| Compound | Space group | Method | Energy relative to the Cm ordering with 75% unlike pairs [meV/atom] |
|---|---|---|---|
| GeO₄Si | Cc | DFT (r2SCAN) | -3.455 |